crystal, experiment, theory, TO phonon at Γ [cm⁻¹]
B2 cesium chloride, zone-centre TO phonon 99 cm⁻¹ (infrared reflectivity oscillator fit), HSEsol, 94.7
B1 sodium bromide, zone-centre TO phonon 133 cm⁻¹ (table mostly at 300 K), B3LYP, 115